Calculated properties

With r2SCAN meta-GGA, we obtain for Th2AlH4 (#140) a real part of the dielectric constant at a wavelength of 633 nm of -5.0 and an imaginary part of the dielectric constant at a wavelength of 633 nm of 23.